{"formula": "Ti2ZnO", "sg": "Cmcm", "xc": "r²SCAN", "volume [Å³ per atom]": 12.5}
{"formula": "VTe4O12", "sg": "P1", "xc": "r²SCAN", "volume [Å³ per atom]": 13.5}
{"formula": "Y2GaAlN4", "sg": "C2/m", "case": "+1% uniaxial strain along [010]", "xc": "GGA-PBEsol", "volume [Å³ per atom]": 11.6}
{"formula": "Cu4Zn3Al", "sg": "I4/mmm", "xc": "r²SCAN", "volume [Å³ per atom]": 12.5}